Calculated properties

r²SCAN gives SrNiSn3 (I4mm) a superconducting temperature at other mu star (0.10) of 0.13 K and a superconducting temperature at other mu star (0.16) of 0.00 K.